First-principles data

At the DFT-LDA level, trigonal WNbSSe3 [P3m1] (+0.8% isotropic strain within the (0001) plane) shows a theoretical bandgap of 0.0 eV.